{"compound": "Sc₃V₃N₈", "space_group": "P6̄", "method": "r2SCAN", "volume of the unit cell (14 atoms) [Å³]": 202.0}
{"compound": "TlHg₂UI₆", "space_group": "R3̄", "method": "r²SCAN+U", "volume of the unit cell (hexagonal axes, Z = 3) [Å³]": 1352}
{"compound": "NaAlSi", "space_group": "P4/nmm", "method": "r²SCANh", "volume of the unit cell (6 atoms) [Å³]": 123.6, "volume per atom [Å³]": 20.60}
{"compound": "La₂(CN₂)₃", "space_group": "C2/m", "method": "r2SCAN", "volume of the unit cell (22 atoms) [Å³]": 330.2}
{"compound": "silicon", "method": "PET-OMAD-S (machine-learned potential)", "volume of the unit cell (8 atoms) [Å³]": 160.4}
{"compound": "CdHg₃S₃Se", "space_group": "Amm2", "method": "Stillinger-Weber (force field)", "volume of the unit cell (16 atoms) [Å³]": 411.8}
{"compound": "ScPd₆In", "space_group": "Fm3̄m", "method": "r2SCAN", "volume of the unit cell [Å³]": 506.6, "number of atoms in the cell": 32}
{"compound": "CaMgAmNbO₆", "space_group": "Pc", "method": "r2SCAN", "volume of the unit cell [Å³]": 241.4, "number of formula units Z": 2}
{"compound": "InAl₂BSb₄", "space_group": "P3m1", "method": "PBE", "volume of the unit cell [Å³]": 229.6, "number of atoms in the cell": 8, "volume per atom [Å³]": 28.71}
{"compound": "manganese selenide", "space_group": "P6₃/mmc", "method": "PBEsol", "remark": "not the ground state", "volume of the unit cell (4 atoms) [Å³]": 69.49}
{"compound": "Ge₂ZrSnO₆", "space_group": "P4/mmm", "method": "HSE06", "volume of the unit cell [Å³]": 133.0, "number of atoms in the cell": 10}
{"compound": "WVS4", "space_group": "P-6m2", "method": "PBE+D3(BJ)", "volume of the unit cell [Å³]": 101.6, "number of atoms in the cell": 6, "volume per atom [Å³]": 16.93}
{"compound": "InGeTe", "space_group": "C2/m", "method": "rVV10", "volume of the unit cell [Å³]": 393.0, "number of atoms in the cell": 12, "volume per atom [Å³]": 32.75}
{"compound": "magnesium hafnate", "space_group": "R3c", "method": "r2SCAN", "volume of the unit cell (hexagonal axes) [Å³]": 340.7, "number of atoms in the cell": 30, "volume per atom [Å³]": 11.36}
{"compound": "GaAl4Sb5", "space_group": "Imm2", "method": "PET-MAD-S 1.6 (machine-learned potential)", "volume of the unit cell (20 atoms) [Å³]": 588.5}
{"compound": "Ru3O5(OH)", "space_group": "Pmn21", "method": "r2SCAN", "volume of the unit cell (Z = 2) [Å³]": 194.4}